Simulation summary

[r2SCAN] elemental ruthenium (Ru) [Fm-3m, no. 225]: unit-cell volume (4 atoms) = 54.25 Å³
[PBE] TiTaP [P-62m, no. 189]: unit-cell volume = 139.0 Å³, number of formula units Z = 3, volume per atom = 15.44 Å³